CsLaS2 (P63/mmc), on the lattice of CsTbS2 by DFT (r2SCAN) → lowest optical phonon at the zone centre (negative if imaginary) 44.12 cm⁻¹
Cr3Mn2N (P41) by DFT (r2SCAN) → plasma frequency 0.72 eV, rms Fermi velocity 0.95 ×10⁵ m/s, resistivity times mean free path 95.4 ×10⁻¹⁶ Ω m², lowest plasma frequency 0.72 eV, highest plasma frequency 0.73 eV, resistivity times mean free path along best axis 89.3 ×10⁻¹⁶ Ω m²
orthorhombic barium nickel tetrafluoride (BaNiF₄) (Cmc2₁, no. 36), (010) surface plane, terminated by F over F and Ba by r²SCAN+U → surface energy 0.36 J/m2
La6Sb3P2Se (C2/m) by r²SCAN+rVV10 → permittivity at 633 nm (ε1) 7.6, permittivity at 633 nm (ε2) 7.8
tetragonal VTa₅ (P4/mmm, no. 123), ε = +3% along [110], all other strain components zero by DFT-PBEsol → lowest optical phonon at the zone centre (negative if imaginary) 52.55 cm⁻¹
trigonal In₃RhIrTi₃ (P3, no. 143), platinum substitutional on rhodium (Pt_Rh), 1-in-6 replacement by TM (remark: doubtful: it includes the strain energy of another functional's geometry) → substitution energy -0.23 eV
orthorhombic AlRbSiO₄ (Pna2₁, no. 33), silicon-on-aluminum antisite defect (Si_Al), at the chemical potential limit most favorable to the defect by r²SCAN with HSE06 band edges (remark: further charges may be stable) → formation energy with Fermi level in mid gap -1.32 eV
tetragonal AuPtFe₂(110) surface (P4/mmm, no. 123), 7.6 Å thick by DFT-PBEsol → mean distance to the nearest neighbour 2.605 Å, distance between the film's outermost nuclei 5.925 Å, shortest distance between two atoms 2.561 Å
orthorhombic cesium fluoborate (CsBF₄) (Pnma, no. 62), electrons as charge carriers by HSE06 + spin-orbit coupling → highest power factor over relaxation time (300 K) 3.1 ×10¹⁰ W/(m K² s), highest power factor over relaxation time (600 K) 8.6 ×10¹⁰ W/(m K² s), highest power factor over relaxation time (900 K) 16 ×10¹⁰ W/(m K² s)
K2NiP (Cmcm), double counting: fixed, kelvin: 600 by PBEsol+DMFT at 600 K with a fixed double counting → magnetic ions' share of the states at the poorer edge of the gap by DMFT, taken as 0 if there is no gap or a wide band sets it 31 %
Y3InO (Ama2) by r²SCAN+rVV10 → states at the Fermi level 0.38 per eV per atom
amorphous La51Hf49 oxynitride with 12% N by DFT (r2SCAN) (remark: a learned potential made the glass) → static dielectric constant 22.044
monoclinic KNaLaAgB₂O₆ (P2₁/c, no. 14) by DFT (r2SCAN) → bulk modulus 63 GPa
rhombohedral IrLi₆CsO₆ (R3̄m, no. 166) by DFT (r2SCAN) → sizes of spin moments (with spin-orbit coupling, Ir) 0.78 μB, sizes of spin moments (with spin-orbit coupling, O) 0.09 μB
monoclinic ScVO₈Se₂ (P2₁/c, no. 14), chlorine substitutional on oxygen (Cl_O), Wyckoff position 4e at (0.42, 0.06, 0.13) by r²SCAN with HSE06 band edges → emission width at 300 K (electron capture at charge +1) 0.60 eV
Rh4Ir4Pt5 (I4/m) by DFT (r2SCAN) → interband ε2 (0.5 eV) 306, interband ε2 (0.75 eV) 121, interband ε2 (1 eV) 67, interband ε2 (1.25 eV) 50, interband ε2 (1.5 eV) 40, interband ε2 (2 eV) 29
quartz-type BAsO4 (P3121), F on O's site, site 6c at 0.08 0.69 0.78 by r²SCAN with HSE06 band edges → transition level above valence band (+1/-1) 3.88 eV, transition level below conduction band (+1/-1) 2.68 eV
monoclinic C₁₄H₁₀CuN₆O₄ (Cc, no. 9) by r²SCAN+rVV10 → electron density of states mass 6.3 m_e, effective density of conduction states at 300 K 4e+20 per cm³, distance to the next conduction band of its spin 0.02 eV, distance to the conduction bottom of the other spin 1.29 eV, hole mass 2.9 m_e, hole density of states mass 2.8 m_e
monoclinic CuFeCo₁₀ (Cm, no. 8) by PBEsol+DMFT → largest lasting moment of a d shell in the paramagnet 1.627 μB, largest instantaneous moment of a d shell 2.299 μB, mass enhancement of the quasiparticles 2.156
orthorhombic C₁₂H₈N₂O₆S (Pmn2₁, no. 31) by r²SCAN+rVV10 → nearest neighbours (C–H) 1.08 Å, nearest neighbours (O–N) 1.23 Å, nearest neighbours (C–C) 1.39 Å, nearest neighbours (O–S) 1.44 Å
monoclinic Ti₂I₃Cl₃ (Pm, no. 6) by r²SCAN+U+rVV10 → energy above hull 36 meV/atom, density 3.81 g/cm³, formation energy with spin-orbit coupling -1.374 eV/atom
hexagonal HfB₂(112̄0)/orthorhombic Bi₂GeO₅(100) interface by r²SCAN+rVV10 → shortest distance across 1.45 Å, interface dipole -0.408 eV
I41/amd YSi2(103) on Pcca BiGaO3(001) by r²SCAN+rVV10 (remark: this method failed a lab check: work of separation) → work of separation 1.01 J/m²
tetragonal TiMnGeO₆ (P4₂nm, no. 102) by r²SCAN+U → mean spins with what they induce (Mn) 3 μB